Simulation summary

[PBE] Y4Sc3As3 in P63mc: magnetic moment per formula unit = 0.77 μB
[HSE06] rock salt NiO (remark: not the ground state; doubtful): magnetic moment per formula unit = 2.00 μB